Calculated properties

We ran r2SCAN on MgTeO4 [No. 14] (T/K = 300) and found that its median free path ℓ of the phonons that carry heat is 52 nm, its κ-weighted median phonon speed is 4.0 km s⁻¹ and its thermal-conductivity-weighted median phonon lifetime is 12 ps. We ran r2SCAN+rVV10 with HSE06 band edges on the LuRh2 (111)/TiO2 (101) (P4_2/mnm) interface (remark: this method failed a lab check: a barrier's change between two metals on one substrate) and found that its n-type barrier height is 0.43 eV and its p-type barrier height is 2.94 eV. When Sr5Al2Sn5 [C2/m] is calculated with r2SCAN, the Drude plasma frequency is 2.33 eV, the RMS Fermi velocity is 4.14 ×10⁵ m/s, the resistivity–mean free path product (ρλ) is 40.9 ×10⁻¹⁶ Ω m², the lowest plasma frequency ωp is 1.05 eV, the highest plasma frequency ωp in any direction is 3.38 eV and the resistivity–mean free path product along the best axis is 19.9 ×10⁻¹⁶ Ω m². When C14H18N2O4S [P-1] is calculated with r2SCAN+rVV10, the theoretical energy gap is 3.1 eV. We ran MACE-MPA-0 (machine-learned potential) on Pd5AuCu2 [I4/mmm] and found that its bulk modulus K is 144 GPa. We ran r2SCAN + spin-orbit coupling on electrons in SrZrTeO6 [P-31c] and found that its (PF/τ)_max (300 K) is 7.4 ×10¹⁰ W/(m K² s), its (PF/τ)_max (600 K) is 17 ×10¹⁰ W/(m K² s) and its (PF/τ)_max (900 K) is 24 ×10¹⁰ W/(m K² s). When Y8CuSe4S3 [No. 166] is calculated with r2SCAN, the bare conduction-electron plasma energy Ep is 3.14 eV, the unscreened plasma energy (minimum over polarisation directions) is 2.88 eV, the lowest plasmon energy ħω_pl is 16.87 eV, the plasmonic figure of merit −ε′/ε″ at 633 nm is 0.56, the solar absorptance αs (opaque) is 48 % and the visible light transmittance of a 10 nm film is 61 %. We ran r2SCAN+rVV10 on In (101)/Mg4Nb2O9 (0001) (remark: this method failed a lab check: work of separation) and found that its work of separation is 0.61 J/m^2. We ran HSE06 on MgCdS2 [No. 155] and found that its theoretical minimum direct band gap is 3.09 eV and its bandgap calculated with spin–orbit coupling (SOC) is 3.08 eV. When CsIH6 [No. 166] is calculated with HSE06, the density ρ is 2.732 g/cm^3, the mean NN distance is 2.053 Å, the unit-cell parameter a is 8.075 Å, the lattice parameter c is 8.587 Å and the mean distance between the H site and its first-shell neighbors is 1.888 Å. When Ag3Zn2F8 [C2/m] is calculated with r2SCAN, the shear modulus is 10.9 GPa, the E is 29.1 GPa, the Poisson's ratio (μ) is 0.34, the density ρ is 5.36 g/cm^3, the B is 10.7 GPa and the elastic anisotropy (universal index) is 14. When Zr3GaC [No. 221] is calculated with r2SCAN, the theoretical energy gap is 0.0 eV. We ran HSE06 on K2Ag2NiCl6 [No. 12] and found that its theoretical energy gap is 3.7 eV. We ran r2SCAN on SrIrIn [No. 129] and found that its volume is 26 Å3/atom. When interstitial H in P2TeS6 [No. 146] is calculated with r2SCAN+rVV10 with HSE06 band edges (remark: further charges may be stable), the (+/-) level relative to the valence band maximum is 1.13 eV and the (+/-) level's depth below the conduction band minimum is 0.86 eV. When Ni3Sn [No. 139] ((110) biaxial strain, ε = -1%) is calculated with rev-vdW-DF2, the mean density of states in a window of roughly ±0.2 eV centred on EF is 0.616 states/eV per atom and the mean magnitude of the group velocity on the Fermi surface is 4.175 10⁵ m/s. We ran vdW-DF on Ag3InGa2Se6 [No. 12] and found that its mean density of states in a window of roughly ±0.4 eV centred on EF is 0.334 states/eV per atom. When the (100) surface of RbIO2F2 [Pca21] (4.2 Å film) is calculated with r2SCAN, the specific surface energy is 0.2 J/m^2. We ran r2SCAN on Ta3FeB7 [Cmcm] and found that its Ta 5d PDOS per atom integrated over occupied states is 3.9, its Ta 5d-band center vs. EF (occupied states) is -4.68 eV, its Fe 3d PDOS per atom integrated over occupied states is 6.9, its Fe 3d-band center vs. EF (occupied states) is -2.71 eV, its B 2p PDOS per atom integrated over occupied states is 2.6 and its B 2p-band center vs. EF (occupied states) is -6.50 eV. When S on Cl's site in C8H20Cl4N2Pb [P21/c] (site 4e at 0.04 0.69 0.22) is calculated with DD-RSH-CAM (remark: further charges may be stable; By its imaginary polar vibration the perfect crystal would distort at 0 K, and these numbers are for the undistorted form), the (+/0) level relative to the valence band maximum is 1.85 eV, the donor ionization energy (+/0) is 3.48 eV, the acceptor ionization energy (0/-) is 2.02 eV and the (0/-) level's depth below the conduction band minimum is 3.31 eV. We ran PBEsol on HfNb6Mo5 [No. 156] and found that its ρph(300 K) along the most conductive axis is 12.25 micro-ohm cm, its ρ_max/ρ_min over crystal directions is 1.15, its electron-phonon resistivity at 77 K in the Ziman approximation is 1.74 micro-ohm cm, its temperature coefficient of the phonon-limited resistivity at 300 K is 0.369 % per K, its electron momentum relaxation time at 300 K (Drude model) is 9.3 fs and its plasma frequency (PBEsol) is 6.40 eV. We ran r2SCAN+rVV10 on SrPbPBr [No. 25] and found that its median optical transition energy is 4.132 eV. When Ta2Ni2Au [No. 127] is calculated with EAM (force field), the polycrystalline shear modulus in the Voigt-Reuss-Hill approximation is 69.28 GPa, the VRH-averaged elastic modulus E is 187.8 GPa, the elastic constant C11 is 304.6 GPa, the elastic constant C12 is 169.8 GPa, the elastic constant C13 is 188.1 GPa and the elastic constant C33 is 252.6 GPa. We ran r2SCAN with HSE06 band edges on a C-on-O substitution in RbSmO2 [No. 166] (growth conditions most conducive to defect formation) (remark: further charges may be stable) and found that its formation energy at the VBM for charge state +4 is -4.49 eV, its formation energy at the VBM for charge state +1 is 2.58 eV, its formation energy at the VBM for charge state 0 is 4.68 eV and its formation energy at the VBM for charge state -1 is 8.00 eV.